Calculated properties

Formula & Space group & Case & Method & Remark & Self-trapping energy [eV] \\
\hline
AuAlSe2 & #72 & hole self-trapping & r2SCAN+rVV10 & no self-trapped carrier was found & 0.00 \\